Simulation summary

When InZn3Ag4Sr2 (space group P-4m2, no. 115) is calculated with r²SCAN, the unit cell volume is 225.2 Å³ and the number of atoms in the cell is 10.